First-principles data

As measured, Pt0.5Ni0.5 (alloy, Fm-3m) has a formation enthalpy of -9.264 kJ/mol (298 K, solid solution, from solid Pt and Ni). We ran r²SCAN on CuAu-type NiPt and found that its formation energy per atom is -0.1 eV per atom.
We ran r²SCAN+U on NiTeO₄ [No. 74] (T/K = 600) and found that its κ_L ∥ a (within one 100 nm grain) is 3.5 W m-1 K-1, its lattice thermal conductivity κ_L of an individual 100 nm crystallite along the b axis is 7.1 W m-1 K-1 and its c-axis lattice thermal conductivity of a single 100 nm grain is 3.7 W m-1 K-1.
We ran r²SCAN on MgRh₆Ga₅ [No. 71] and found that its ρλ along the worst axis is 25.4 ×10⁻¹⁶ Ω m².
We ran r²SCAN on CeGdAs [No. 139] and found that its volume-normalised absorption cross-section of a small spherical particle in water over 400–700 nm is 15 μm²/μm³ and its volume-normalised absorption cross-section of a small spherical particle in water over 700–1350 nm is 6.5 μm²/μm³.
We ran r²SCAN on MgTi₂V [No. 123] and found that its on-site magnetic moment m_Mg is -0.04 Bohr magnetons, its on-site magnetic moment m_Ti is -0.28 Bohr magnetons and its on-site magnetic moment m_V is 1.70 Bohr magnetons.
We ran GGA-PBEsol on SrHOI [No. 186] (-1% equibiaxial strain in (0001)) and found that its ε_s is 7.
We ran r²SCAN+rVV10 on Hg3HfSe2Cl6 [P21/c] and found that its conduction-band effective mass is 0.96 m0.
We ran r²SCAN+rVV10 on AgTcCl₄ [No. 2] and found that its mean net atomic charge of Ag from Bader analysis is 0.67 e, its mean net atomic charge of Tc from Bader analysis is 1.28 e and its mean net atomic charge of Cl from Bader analysis is -0.49 e.
We ran r²SCAN+U+rVV10 on MnSb2F8 [C2/m] and found that its mean net atomic charge of Mn from Bader analysis is 1.69 e, its mean net atomic charge of Sb from Bader analysis is 2.26 e and its mean net atomic charge of F from Bader analysis is -0.78 e.
When YTiGe₃ [No. 194] is calculated with r²SCAN, the incompressibility is 101 GPa.
When a (0001)-oriented Cs₃Cu₃Sb₂O₈ surface [No. 166] is calculated with r²SCAN, the VBM depth below vacuum is 4.9 eV.
We ran PBEsol+DMFT at 600 K with a fixed double counting, paramagnetic on Fe₄Al₂GeSi [No. 1] (double counting: fixed, bands: pbesol, kelvin: 600) and found that its gap in the paramagnetic DMFT spectral function is 0.0 eV, its DMFT mass enhancement 1/Z is 2.00, its Sommerfeld constant per formula unit calculated within DMFT is 61.6 mJ/(mol K²), its maximum persistent local magnetic moment along one axis in the paramagnetic state (DMFT) is 0.83 Bohr magnetons and its highest DMFT-calculated instantaneous local moment along the quantization axis is 1.85 Bohr magnetons.
When KMnTe2 [I-4m2] is calculated with optB88-vdW, the net spin moment is 1.0 μ_B/atom.
When Eu₂AtBr₃ [No. 186] is calculated with r²SCAN+rVV10, the E_hull is 62 meV atom⁻¹, the calculated density is 5.53 g/cm3 and the formation energy E_f calculated with spin–orbit coupling (SOC) is -2.049 eV per atom.
When La₂Cu₄Sn₃Ge [No. 115] is calculated with HSE06, the calculated bandgap energy is 0.0 eV.
When AgInZrBr₆ [No. 163] is calculated with r²SCAN+rVV10, the 4d orbital population per Ag atom (occupied states) is 9.9, the centroid of the occupied Ag 4d PDOS (E_VBM = 0) is -2.50 eV, the 5s orbital population per In atom (occupied states) is 1.9, the centroid of the occupied In 5s PDOS (E_VBM = 0) is -2.49 eV, the 5p orbital population per In atom (occupied states) is 0.8 and the 4d orbital population per Zr atom (occupied states) is 2.5.
When interstitial Cd in brannerite-type CdV2O6 [C2/m] is calculated with r²SCAN with HSE06 band edges (remark: further charges may be stable), the zero-phonon energy for hole capture at a centre of charge +1 is 2.47 eV, the structural relaxation energy after a defect of charge +1 captures a hole is 0.51 eV, the average phonon energy for hole capture in charge state +1 is 75 meV, the lower-bound estimate of the Huang–Rhys parameter S for hole trapping in charge state +1 is 6.8, the classical energy barrier for hole capture by multiphonon emission at charge +1 is 1.86 eV and the emission maximum assuming radiative hole capture by a center of charge +1 is 1.95 eV.
We ran r²SCAN on Ti₆AuBi₂ [No. 189] and found that its formation energy per atom is -0.2 eV per atom.
When BaMgGaSn₂ [No. 119] is calculated with r²SCAN, the unit-cell edge length a is 4.734 Å, the cell parameter along the c axis is 12.77 Å, the calculated density is 5.440 g/cm3 and the ⟨d_NN⟩ is 3.048 Å.
We ran r²SCAN on Sr₄Zr₄O₁₁ [No. 6] and found that its one-dimensional r.m.s. amplitude of vibration of strontium atoms at 0 K is 0.042 Å, its one-dimensional r.m.s. amplitude of vibration of zirconium atoms at 0 K is 0.033 Å and its one-dimensional r.m.s. amplitude of vibration of oxygen atoms at 0 K is 0.062 Å.
When a-Al₀.₅Si₀.₂₉La₀.₂₁O₁.₆₅ is calculated with a learned potential, the mass density (ρ) is 3.582 g/cm3, the atomic number density ρ_0 is 73.945 atoms/nm³ and the average coordination number of the cations is 4.809.
When Sn on Ga's site in GaPoBr [P21/c] (in the growth that favours it most) is calculated with r²SCAN+rVV10 with HSE06 band edges, the formation energy (charge +1, Fermi level at VBM) is -0.46 eV, the formation energy (charge 0, Fermi level at VBM) is 0.72 eV and the formation energy (charge -1, Fermi level at VBM) is 2.20 eV.
We ran r²SCAN+rVV10 on Fm-3m CaF2(110) on Cmc21 SrBi2Ta2O9(100) and found that its smallest cross-interface atomic separation is 2.25 Å.
When Ca2Fe2O5 (Pnma) is measured, the density is 4.026 g/cm³ (X-ray density, X-ray diffraction). We ran r²SCAN+U on Ca₂Fe₂O₅ (dicalcium ferrite) [No. 55] and found that its calculated density is 4.21 g/cm3 and its energy relative to competing phases is 40 meV atom⁻¹.